Simulation summary

[r2SCAN meta-GGA] CrPd (space group Cmcm): net magnetic moment = 0.00 μB per formula unit
[r2SCAN meta-GGA] NiPd₅ (space group P6̄2m, no. 189): net magnetic moment = 2.73 μB per formula unit
[r²SCAN+rVV10] Br₆Rb₂Th (space group P2₁/c, no. 14): net magnetic moment = 0.00 μB per formula unit
[DFT-LDA] IrMn₃ (space group Pm3̄m, no. 221): net magnetic moment = 0.00 μB per formula unit
[r²SCAN+U] Cl₆KRb₂U (space group C2/m, no. 12): net magnetic moment = 3.0 μB per formula unit
[vdW-DF-cx] BF₁₀Ge₆LiN₆ (space group P3̄, no. 147): net magnetic moment = 0.00 μB per formula unit
[r²SCAN+U] MnMoSCl3 (space group Pm): net magnetic moment = 0.00 μB per formula unit
[r²SCAN+U] Ba₂NpO₅Rb (space group Immm, no. 71): net magnetic moment = 0.00 μB per formula unit